| compound | space group | theory | result |
|---|---|---|---|
| Zr2V2SnGe | Imma, no. 74 | optPBE-vdW | cell volume 444.9 Å³; number of formula units Z 4 |
| In4PAs3 | I-42m | GFN1-xTB (tight binding) | conventional cell volume 884.8 Å³; number of formula units Z 4; volume per atom 27.65 Å³ |
| LiZnN | F-43m | AM05 | unit-cell volume (12 atoms) 115.4 Å³ |
| CaNi4P3 | P4/mmm | DFT (r2SCAN) | unit-cell volume 105.3 Å³; number of atoms in the cell 8 |
| AgPb3 | Pm-3m, no. 221 | DFT (PBEsol) | unit cell volume (4 atoms) 106.2 Å³ |
| CsPt4Ge3 | P4/mmm, no. 123 | r²SCAN+rVV10 | unit cell volume 171.4 Å³; number of atoms in the cell 8; volume per atom 21.42 Å³ |
| Cd5Zn | P-6m2 | optB86b-vdW | volume of the conventional unit cell (6 atoms) 124.0 Å³ |
| C6H5OF | P21, no. 4 | HSE06+D3 | cell volume V 250.6 Å³; number of formula units Z 2 |
| Tl2SiF6 | Fm-3m | DFT (r2SCAN) | unit cell volume 601.9 Å³; number of atoms in the cell 36 |
| BaPbHf2O6 | Cm, no. 8 | MACE-MPA-0+D3(BJ) (machine-learned potential) | volume of the unit cell 315.5 Å³; number of atoms in the cell 20; volume per atom 15.78 Å³ |
| Sc4CF6 | P-43m, no. 215 | DFT (r2SCAN) | unit cell volume 142.1 Å³; number of atoms in the cell 11 |
| CsLiZnO2 | P3m1, no. 156 | DFT (r2SCAN) | unit cell volume (Z = 1) 74.15 Å³ |